Q: What does PET-OMat-S (machine-learned potential) give for rutile-type zirconium(IV) oxide (external pressure of 8 GPa) (remark: without LO-TO splitting)?
A: The highest phonon wavenumber at q = 0 (without LO–TO splitting) is 791 1/cm.
In the lab, ZrO2 (monoclinic, P21/c) at ambient pressure shows a highest zone-centre phonon of 757 cm⁻¹ (highest Raman-active mode, Raman spectroscopy).

Q: What does r2SCAN+U give for Bi2Ga2Cr2O9 in No. 55 (remark: has imaginary modes)?
A: The min. phonon freq. (imag. as negative) is -43 1/cm, the upper limit of the phonon spectrum is 874 1/cm and the highest longitudinal-optic mode frequency at the Brillouin zone centre is 874 1/cm.

Task: estimate the r2SCAN+rVV10 result for BaSrGaGeN in No. 11.
Answer: one-dimensional rms displacement of Ba atoms at 298 K 0.096 angstrom, one-dimensional rms displacement of Sr atoms at 298 K 0.101 angstrom, one-dimensional rms displacement of Ga atoms at 298 K 0.093 angstrom, one-dimensional rms displacement of Ge atoms at 298 K 0.099 angstrom and one-dimensional rms displacement of N atoms at 298 K 0.105 angstrom

Q: What does r2SCAN+rVV10 give for RuVO5 in No. 9?
A: The net spin moment is 0.00 μ_B/atom.